{"formula": "Ru2HfGe2", "sg": "No. 139", "xc": "PET-OMat-S (machine-learned potential)", "volume of the unit cell (Z = 2) [Å³]": 167.6}
{"formula": "InGaP2", "sg": "No. 8", "xc": "PBE", "unit cell volume [Å³]": 754.0, "number of formula units Z": 8}
{"formula": "InAuAgSn", "sg": "No. 156", "xc": "PET-MAD-S 1.6 (machine-learned potential)", "unit cell volume (Z = 1) [Å³]": 91.48, "volume per atom [Å³]": 22.87}
{"formula": "LiTi2Ru", "sg": "Fm-3m", "xc": "r2SCAN", "unit-cell volume (Z = 4) [Å³]": 235.8}
{"formula": "rhombohedral LaAlO3", "sg": "R-3c", "xc": "PBEsol", "unit cell volume (hexagonal axes, Z = 6) [Å³]": 323.8, "volume per atom [Å³]": 10.79}
{"formula": "ZrMnNi6", "sg": "No. 123", "xc": "r2SCAN", "cell volume V (Z = 1) [Å³]": 96.27}
{"formula": "Mo", "sg": "Im-3m", "xc": "PET-OMAD-S (machine-learned potential)", "unit cell volume (2 atoms) [Å³]": 30.66}
{"formula": "Cu5CdO6", "sg": "No. 8", "xc": "PBEsol", "unit cell volume (24 atoms) [Å³]": 280.0}
{"formula": "Ti5Si", "sg": "Cmmm", "xc": "PBEsol", "remark": "doubtful: it relaxed to a cell whose proportions differ from the given one's by over 8%", "unit-cell volume [Å³]": 187.0, "number of atoms in the cell": 12}
{"formula": "LaIr3", "sg": "No. 166", "xc": "rev-vdW-DF2", "cell volume V (hexagonal axes, Z = 9) [Å³]": 672.1}
{"formula": "LaYO3", "sg": "No. 146", "xc": "PBEsol", "unit cell volume (hexagonal axes, 60 atoms) [Å³]": 933.7}
{"formula": "IrPd4Zn5", "sg": "No. 123", "xc": "r2SCAN", "unit-cell volume [Å³]": 138.9, "number of atoms in the cell": 10, "volume per atom [Å³]": 13.89}